Calculated properties

Compound; Space group; Case; Method; Remark; Result
CaAl2S4; Pnma; -; DFT (r2SCAN); -; "avg. on-site spring constant k of Ca 90 N/m; avg. on-site spring constant k of Al 169 N/m; avg. on-site spring constant k of S 142 N/m"
NiPdGaF6; C2/c; -; r2SCAN+U; -; "band gap pressure coefficient -23.6 meV/GPa; calculated V(dE_g/dV) 1.13 eV; calculated volume deformation potential of the minimum direct band gap 0.94 eV; volume scaling exponent of the magnetic moment 0.06; bulk modulus of elasticity 48.1 GPa"
Sr₃MgIrO₆; R3̄c, #167; -; DFT (r2SCAN); may be too low, without LO-TO splitting; highest phonon frequency ω_max 660 cm⁻¹
CaGa2GeN4; I-42m; (102) surface; DFT (r2SCAN); -; surface ionization energy 4.62 eV
Mg2Pt3Al9; Cmcm; -; DFT (r2SCAN); -; calculated E_g^SOC 0.00 eV
VO₂(OH) (metavanadic acid); P1̄, #2; (100) facet; r2SCAN+U+rVV10; -; surface ionization energy 7.61 eV
sillimanite (Al2SiO5); Pnma; Co on Al's site, site 4a at 0 0 0; r2SCAN with HSE06 band edges; -; "E(0/+1) - E_VBM 1.24 eV; E_CBM - E(0/+1) 5.83 eV; E(−1/0) - E_VBM 3.44 eV; E_CBM - E(−1/0) 3.63 eV"
HfTiSi2C4; P3m1; -; r2SCAN+D3(BJ); -; atomic volume 12.2 Å³ per atom
InAsS4; I-4; Cr on In's site, in the growth that favours it most; r2SCAN+rVV10 with HSE06 band edges; further charges may be stable; formation energy at the VBM for charge state -3 8.93 eV
K2BePo2; Ibam; -; r2SCAN shifted to the HSE06 gap + SOC; -; "calculated onset energy in excess of the band gap E_g 0.07 eV; lowest photon energy with direct absorption coefficient α_dir ≥ 10 μm⁻¹ 2.78 eV; direct-transition absorption coefficient α(589 nm) 2.8 per μm; theoretical maximum power conversion efficiency of a 0.5 μm thick solar cell from direct absorption 24.4 %"
arsenopyrite-type RuSbS; -; T = 300 K; DFT (r2SCAN); -; "median free path ℓ of the phonons that carry heat 150 nm; median group speed of heat-conducting phonon modes 3.3 km s⁻¹; median heat-carrier lifetime 43 ps"
Sc₃Mo₄; I4/mmm, #139; -; DFT (r2SCAN); -; "unit-cell edge length a 3.208 angstrom; c-axis length 25.42 angstrom; density ρ 6.585 g cm⁻³; mean nearest-neighbour (NN) spacing 2.756 angstrom; shortest interatomic distance 2.640 angstrom"
Sc₄Bi₃Te; Cmmm, #65; -; DFT (PBEsol); -; "electronic density of states near the Fermi level (within about 0.4 eV) 0.400 states/eV per atom; G_VRH 35.99 GPa; E_VRH 91.37 GPa; Poisson's ratio from the Hill-averaged bulk and shear moduli 0.269; longitudinal wave speed c_L in a polycrystal 3.891 km s⁻¹; aggregate shear-wave velocity V_S 2.186 km s⁻¹"
ordered Ga₀.₈In₀.₂N; Immm, #71; -; DFT (r2SCAN); -; electron effective mass m* 0.28 m_0
Rh₃Bi₂Se₂; C2/m, #12; neutral rhodium vacancy (V_Rh), 4g site at (0, 0.24, 0), under Rh-rich conditions; DFT (r2SCAN); -; defect formation enthalpy ΔH_f 0.71 eV
CrO; Cccm; -; DFT (r2SCAN); -; Θ_CW -581 K